Calculated properties

Formula	Space group	Case	Method	Remark	Result	lab value
rhombohedral CuCrTe2	R-3m, rhombohedral	at 2 GPa	TM	-	N(E) within ~0.2 eV of E_F 0.222 states/eV per atom; mean Fermi speed 2.803 10⁵ m/s; electron spin polarization in an energy window around E_F 24.10 %; maximum atom-resolved spin moment 2.952 μB	-
tetragonal KU2S2F4	I4/mmm, tetragonal	-	r²SCAN	-	G 37 GPa; tensile modulus 95 GPa	-
tetragonal UAsTe	P4/nmm, tetragonal	substitutional P on the Te site (P_Te), 1 in 8	PBEsol	-	lattice parameter a 4.035 Å; lattice parameter c 8.613 Å; average of the 5 shortest interatomic distances from the doping site 2.949 Å; volumetric strain based on volume per atom -2.279 %	-
SnBr2	C2/m	at 2 GPa	rVV10	without LO-TO splitting	highest-frequency Γ mode without LO–TO splitting 158 cm⁻¹	-
monoclinic C3BrN	P2_1/m, monoclinic	-	PET-MAD-S 1.6+D3(BJ) (machine-learned potential)	-	K_0 12 GPa	-
trigonal Al3PSb2	P3m1, trigonal	-0.8% uniaxial strain along [0001]	PBEsol	-	V/N 26.1 Å^3/atom	-
hexagonal Co6Si2B	P-62m, hexagonal	dilute Zr solute	r²SCAN	-	solution energy of Zr 0.04 eV; solution energy of Zr at the solubility limit 1.98 eV; relaxation volume of the Zr solute 10.0 Å3	-
melt-quenched amorphous Na–Si–O (22.2 at.% Na, 22.2 at.% Si and 55.6 at.% O)	-	substitutional Ce on the Si site (Ce_Si), mean over sites	HSE06	this method failed its lab check; a learned potential made the glass; HSE06 spreads holes too much in silica	acceptor ionization energy (0/-) 3.15 eV; trap depth E_c − E_t (0/-) 2.10 eV	-
Ta9Fe21Al10	P4/m	-	r²SCAN	-	V/N 12.5 Å^3/atom	-
tetragonal SrPd2SnSi	P4/nmm, tetragonal	-	r²SCAN	-	spectral width of the hyperbolic regime 0.00 eV; ⟨ε_2^inter⟩ (800–2500 nm) 38	-
Rb2Li2HfS4	C2/m	-	r²SCAN	-	magnitude of the Li quadrupole coupling constant 0.045 MHz; position of the highest-frequency peak in the lithium NQR spectrum 0.023 MHz; V_zz at the Hf nucleus -13.1 ×10²¹ V/m²; asymmetry parameter of the electric field gradient at Hf 0.62; magnitude of the Hf quadrupole coupling constant 1067 MHz; position of the highest-frequency peak in the hafnium NQR spectrum 219 MHz	-
cubic Ni2Sc2O7	Fd-3m, cubic	holes	r2SCAN+U + spin-orbit coupling	The undoped crystal's own electrons and holes change the coefficient by 10 μV/K or more up to 10¹⁹ per cm³ at 900 K, and the second set's often at heavier doping and lower temperature too. Those values hang on the gap, and on giving electrons and holes the same relaxation time. HSE06 gives these bands a gap of 1.99 eV	(S²σ/τ)_max at T = 300 K 24 ×10¹⁰ W/(m K² s); (S²σ/τ)_max at T = 600 K 42 ×10¹⁰ W/(m K² s); (S²σ/τ)_max at T = 900 K 44 ×10¹⁰ W/(m K² s)	-
hexagonal SrPt3Ge2	P6_3/mmc, hexagonal	-	r²SCAN	-	spectral width of the hyperbolic regime 1.35 eV; ⟨ε_2^inter⟩ (800–2500 nm) 16	-
CuCrSnS4	Imma	-	r²SCAN	-	G 46 GPa; tensile modulus 116 GPa	-
tetragonal Ir3Si	I4/mcm, tetragonal	substitutional Ge on the Si site (Ge_Si), 12.5% Ge	r²SCAN	-	N(E) within ~0.4 eV of E_F 0.544 states/eV per atom	-
melt-quenched amorphous W0.77Si0.05N0.18	-	-	r²SCAN	a learned potential made the glass; some cells are partly ordered	Kubo–Greenwood ρ_dc at 300 K 170 μΩ cm	-
monoclinic Cu2ZnSiSe2S2	C2, monoclinic	at 300 K	r²SCAN	-	intragrain lattice thermal conductivity along a for a grain size of 100 nm 2.3 W m⁻¹ K⁻¹; κ_L along b in a single 100 nm grain 2.4 W m⁻¹ K⁻¹; lattice thermal conductivity along the c axis within a single 100 nm grain 2.5 W m⁻¹ K⁻¹	-
trigonal In2Al4N3As3	P3m1, trigonal	-	HSE06	-	N(E) within ~0.4 eV of E_F 0.043 states/eV per atom	-
B2 NiAl	Pm-3m, cubic	at 300 K	r²SCAN	metallic, and in good metals electrons carry most of the heat; the lattice part leaves out scattering by electrons, so may be too high	electronic thermal conductivity from the Wiedemann–Franz law at 300 K 130 W m⁻¹ K⁻¹; κ_L 19 W m⁻¹ K⁻¹; κ_lat without phonon-isotope scattering 19 W m⁻¹ K⁻¹; phonon thermal conductivity for a grain size of 100 nm 12 W m⁻¹ K⁻¹; phonon thermal diffusivity D_ph 5.9 mm²/s; volumetric specific heat at constant volume 3.13 MJ/(m³ K); heat-capacity-weighted relative anharmonic linewidth (% of phonon frequency) 1.4	thermal conductivity 76 W/(m K) (B2, 298 K)
Ga2SiS	I-42d	at 600 K	r²SCAN	-	κ_L 5.8 W m⁻¹ K⁻¹; κ_lat without phonon-isotope scattering 5.9 W m⁻¹ K⁻¹; phonon thermal conductivity for a grain size of 100 nm 3.3 W m⁻¹ K⁻¹; phonon thermal diffusivity D_ph 3.1 mm²/s; volumetric specific heat at constant volume 1.87 MJ/(m³ K); heat-capacity-weighted relative anharmonic linewidth (% of phonon frequency) 3.3	-
monoclinic Tl2AgInBr6	P2_1/c, monoclinic	-	r2SCAN+rVV10	-	theoretical lowest direct energy gap with spin–orbit effects 1.59 eV	-
MgP4O11	P21/c	holes	HSE06 + spin-orbit coupling	The holes are so heavy that they may hop rather than move in bands, which the calculation assumes	Seebeck coefficient at 300 K and a carrier concentration of 1e+18 cm⁻³ 741 μV/K; Seebeck coefficient at 300 K and a carrier concentration of 1e+19 cm⁻³ 543 μV/K; Seebeck coefficient at 300 K and a carrier concentration of 1e+20 cm⁻³ 344 μV/K; Seebeck coefficient at 300 K and a carrier concentration of 1e+21 cm⁻³ 143 μV/K	-
tetragonal PdCrSbO6	P4_2nm, tetragonal	-	r2SCAN+U	-	heat of formation -1.51 eV per atom	-
tetragonal CrMn2FeN	P4/mmm, tetragonal	-	r²SCAN	-	2p orbital population per N atom (occupied states) 4.3; band center ε_2p − E_F of occupied N states -6.09 eV	-
zincblende AlAs	-	holes	r2SCAN + spin-orbit coupling	-	(S²σ/τ)_max at T = 300 K 11 ×10¹⁰ W/(m K² s); (S²σ/τ)_max at T = 600 K 40 ×10¹⁰ W/(m K² s); (S²σ/τ)_max at T = 900 K 77 ×10¹⁰ W/(m K² s)	-
β-gallia-structured Ga2O3(100) with a W(110) overlayer	-	-	r2SCAN+rVV10 with HSE06 band edges	-	E_c − E_F at the interface 0.72 eV	W on Ga2O3 (β): Schottky barrier for electrons 1.05 eV (unintentionally doped, e-beam evaporated contact, ideality factor 2.68, I-V)
Li2SnVBr6	R3	-	r2SCAN+U+rVV10	-	heat of formation -1.26 eV per atom	-
Rb2VO(P2O7)	P212121	(110) surface, ending in O over RbO	r2SCAN+U	-	energy of filled surface states above the top of the valence band 0.24 eV; depth of empty surface states below the conduction band minimum 1.18 eV; mean in-plane tensile surface stress 0.5 N/m	-
triclinic C3H4KN9O3	P-1, triclinic	-	r2SCAN+rVV10	-	hole mass 8° off [110] 15 m_e; hole mass 6° off [1−10] 45 m_e	-
orthorhombic Cu2P3O9	Cmcm, orthorhombic	-	r²SCAN	-	volumetric mass density 3.50 g/cm³	-
OII-HfO2 (101)	-	-	r²SCAN	-	surface energy σ 1.42 J m⁻²	-
monoclinic YP5	P2_1/m, monoclinic	-	r2SCAN + spin-orbit coupling	The undoped crystal's own electrons and holes change the coefficient by 10 μV/K or more up to 10¹⁹ per cm³ at 600 K and up to 10²⁰ at 900 K, and the second set's often at heavier doping and lower temperature too. Those values, of which some even have their sign reversed, hang on the gap, and on giving electrons and holes the same relaxation time. r2SCAN usually makes a gap too narrow. HSE06 gives these bands a gap of 0.70 eV	intrinsic thermopower at 600 K -124 μV/K; intrinsic thermopower at 900 K -121 μV/K	-